Computed values

Tl2HgReCl8 (P-1) by HSE06 → theoretical VBM–CBM gap 2.8 eV
NH5FeP3O10 (C2/c) by r²SCAN+U → E above hull 0.0 meV atom⁻¹, crystallographic density D_x 2.45 g cm⁻³
Ca3Ga2Ge4O14 (calcium gallogermanate) (C2), (20-1) face, top layer O, then Ge, from the bulk band edges by HSE06 → surface electron affinity (EA) 3.2 eV
NaBa2AgO4 (P4/mmm), evaluated at temperature T = 300 K by r2SCAN → single-grain lattice thermal conductivity κ_l (a axis, 100 nm grain) 3.0 W/mK, κ_L along b in a single 100 nm grain 3.0 W/mK, c-axis κ_ph within one 100 nm crystallite 4.2 W/mK
Ta2WZn (P4/mmm) by r2SCAN → absorptive part of the interband relative permittivity at 3 eV 21, absorptive part of the interband relative permittivity at 5 eV 13
ordered CsPbBr0.5Cl2.5 (Amm2) by r²SCAN+rVV10 → ΔE(VB1–VB2) 1.25 eV
La3MgC4 (C2/m) by r2SCAN → shear modulus of elasticity 42.5 GPa, Young's modulus (Y) 107 GPa, negative ratio of transverse to axial strain 0.26, crystallographic density D_x 5.68 g cm⁻³, bulk modulus of elasticity 72.3 GPa
Ca2GaN (Cmcm) by r2SCAN → E_form -0.8 eV/atom
C6H6CdINO3 (P-1), electron transport by HSE06 + SOC (remark: The electrons are so heavy that they may hop rather than move in bands, which the calculation assumes) → (PF/τ)_max (300 K) 4.7 ×10¹⁰ W/(m K² s), (PF/τ)_max (600 K) 4.6 ×10¹⁰ W/(m K² s), (PF/τ)_max (900 K) 4.3 ×10¹⁰ W/(m K² s)
RhPtO2 (R-3m) by optB88-vdW → DOS within ~0.4 eV of E_F 0.197 states/eV per atom
B2 MgAg (Pm-3m), (100) surface, ending in half a plane of Ag over Mg by r2SCAN → out-of-plane displacement of outer silver atoms (positive away from the slab centre) -0.16 angstrom
CsNaNbBr6 (P-31c) by r²SCAN+rVV10 → E above hull 89 meV atom⁻¹, atomisation energy per atom 3.35 eV/atom, crystallographic density D_x 3.47 g cm⁻³
As2Se2S (C2/m) by r²SCAN + SOC (remark: The undoped crystal's own electrons and holes change the coefficient by 10 μV/K or more up to 10¹⁸ per cm³ at 600 K and up to 10¹⁹ at 900 K, and the second set's often at heavier doping and lower temperature too. Those values, of which some even have their sign reversed, hang on the gap, and on giving electrons and holes the same relaxation time. r2SCAN usually makes a gap too narrow. HSE06 gives these bands a gap of 1.08 eV) → thermopower S (undoped, best-conducting direction, 600 K) -365 μV K⁻¹, thermopower S (undoped, best-conducting direction, 900 K) -297 μV K⁻¹, thermopower S at 600 K (undoped, direction of second-highest electrical conductivity) -425 μV K⁻¹, thermopower S at 900 K (undoped, direction of second-highest electrical conductivity) -272 μV K⁻¹, Seebeck coefficient S of the undoped material at 600 K along the principal axis of lowest conductivity 121 μV K⁻¹, Seebeck coefficient S of the undoped material at 900 K along the principal axis of lowest conductivity 68 μV K⁻¹
a-Si0.63B0.19P0.1La0.08O1.92 by r²SCAN+rVV10 (remark: a learned potential made the glass) → longitudinal wave velocity 4.77 km s⁻¹, transverse speed of sound 2.84 km s⁻¹
BaNd2CuO5 (P4/mbm) by r2SCAN → single-crystal elastic constant C11 218 GPa, single-crystal elastic constant C12 102 GPa, single-crystal elastic constant C13 75.5 GPa, single-crystal elastic constant C33 269 GPa, single-crystal elastic constant C44 53.6 GPa, single-crystal elastic constant C66 80.4 GPa
Y3MgPd12 (P4/mmm) by r2SCAN → E_form -0.8 eV/atom